Crystal & Space group & Case & Functional & Remark & Highest phonon wavenumber at q = 0 (without LO–TO splitting) [cm^-1] \\
\hline
Y2PtN2 & I4/mmm & - & r²SCAN & without LO-TO splitting & 640 \\
InSnF3 & Cm & - & r2SCAN+rVV10 & without LO-TO splitting & 400 \\
Sr2ScTaO6 & P21/c & - & r²SCAN & without LO-TO splitting & 832 \\
KTlRe₂O₈ & I4̄, No. 82 & - & r²SCAN & without LO-TO splitting & 992 \\
MnMoPtNi & Pmmm & - & MACE-MPA-0 (machine-learned potential) & without LO-TO splitting & 229 \\
La₂MgNbO₆ & P2₁/c, No. 14 & - & r²SCAN & without LO-TO splitting & 687 \\
La₄ScSbSe₂ & P2/m, No. 10 & - & r²SCAN & without LO-TO splitting & 183 \\
Zr₃S₂SeTe₃ & Cm, No. 8 & external pressure of 6 GPa & rVV10 & without LO-TO splitting & 318 \\
Ta₄Ir₅Sb₅ & I4̄, No. 82 & - & r²SCAN & without LO-TO splitting & 220 \\
Sr3WO6 & C2/m & - & r²SCAN & without LO-TO splitting & 810 \\
TiSSe & - & nanosheet & PBEsol & without LO-TO splitting & 371 \\
Ga₅Al₂NAs₆ & R3m, No. 160 & - & r²SCAN & without LO-TO splitting & 589 \\